Sr2F5 (Ibam) by r²SCAN → average net Bader charge per Sr atom 1.73 e, average net Bader charge per F atom -0.69 e
La9Y2Sc (P4/mmm) by r²SCAN → rigidity modulus 20.0 GPa, elastic modulus 47.6 GPa, negative ratio of transverse to axial strain 0.19, mass per unit volume 5.55 g/cm3, incompressibility K 25.5 GPa, universal elastic anisotropy (A_U) 0.66